Computed values

According to r2SCAN meta-GGA, tetragonal VTiC2 in P4/mmm, #123 has a unit cell volume (Z = 1) of 38.09 Å³.

At the optB88-vdW level, monoclinic Bi2SeTe2 in C2/m, #12 shows a unit cell volume of 346.9 Å³, a number of formula units Z of 2 and a volume per atom of 34.69 Å³.

According to r²SCAN+rVV10, cubic Hf6Pd7Al16 in Fm-3m, #225 has a unit cell volume of 1854 Å³ and a number of formula units Z of 4.

According to HSE06 hybrid DFT, orthorhombic LaAlN2 in Pbca, #61 has a unit cell volume (Z = 8) of 475.5 Å³ and a volume per atom of 14.86 Å³.